First-principles data

1. tetragonal Zn5CuZr (space group P4/mmm, #123), (112) facet: RPBE (remark: on (112), C next to Zr, O to Zn and Zr) barrier to splitting gaseous CO2 in RPBE 0.074 eV, barrier to splitting adsorbed CO2 in RPBE 0.50 eV, transition-state energy for splitting CO2 in RPBE 0.07 eV, energy of CO2's fragments side by side in RPBE -0.92 eV